Computed values

compound & space group & theory & C$_{abs}$/V of a small sphere in water (400–700 nm) [μm²/μm³] & C$_{abs}$/V of a small sphere in water (700–1350 nm) [μm²/μm³] \\
\hline
orthorhombic Hf$_{3}$PdAl$_{3}$ intermetallic & Cmcm & r2SCAN & 17 & 5.4 \\
tetragonal YZn$_{6}$Ga$_{2}$ intermetallic & P4/mmm & r2SCAN & 11 & 3.0 \\
rhombohedral magnesium bismuth selenide Mg$_{2}$BiSe & R$\bar{3}$m & r2SCAN & 24 & 8.5 \\
Pt2B & Pnma & r2SCAN & 15 & 6.6 \\